Computed values

According to GGA-PBE, RbCuSc2Te4 (Cmcm) has a net moment of 0.00 μB/formula unit.
According to r²SCANh, Na2IrN (P3121) has a magnetic moment of 0.00 μB/formula unit.
At the GGA-PBEsol level, monoclinic Fe3CoMn2 (C2/m, #12) (remark: doubtful; another spin order may be lower) shows a total magnetic moment of 1.05 μB per formula unit.
At the r2SCAN meta-GGA level, tetragonal HfTi2Pd2 (I4/mmm, #139) shows a total magnetic moment per formula unit of 0.3 Bohr magnetons.
At the r2SCAN meta-GGA level, rhombohedral MgHfN2 (R-3m, #166) shows a total magnetic moment per formula unit of 0.00 Bohr magnetons.
According to DFT-LDA, Ta2Mo2Se5Te3 (P3m1) has a total spin moment per formula unit of 0.00 μB.
According to r²SCAN+rVV10, KMgPO4·H2O (Pc) has a magnetic moment per formula unit of 0.00 μB.
At the r2SCAN meta-GGA level, monoclinic Hf2CoSn2 (C2/m, #12) shows a total spin moment of 0.00 μB per formula unit.
At the r²SCAN+rVV10 level, Li2BiI2 (P-3m1) shows a total magnetic moment per formula unit of 0.00 μB.
According to r2SCAN meta-GGA, rhombohedral Rb4Ba6Ni5Ir5O30 (R-3m, #166) (remark: the magnetic order is undecided) has a total spin moment of 14.30 μB/formula unit.
At the r2SCAN meta-GGA level, orthorhombic MnPtCd (Imm2, #44) shows a net magnetic moment of 4.31 μB/formula unit.
According to r²SCAN+rVV10, tetragonal BaCaBe4N4 (P4/nbm, #125) has a total magnetic moment per formula unit of 0.00 μB.
At the r2SCAN meta-GGA level, SrCa2O2(O2) (I4/mmm) shows a magnetic moment of 0.00 μB/formula unit.
According to r2SCAN meta-GGA, tetragonal NiRh8 (I4/mmm, #139) has a magnetic moment of 0.00 μB/formula unit.
At the RPBE level, AgCrSeTe (R3m) (remark: another spin order may be lower) shows a net moment per formula unit of 3.01 μB.
At the r2SCAN meta-GGA level, hexagonal YCrC2 (P63/mmc, #194) shows a magnetic moment of 0.00 μB/formula unit.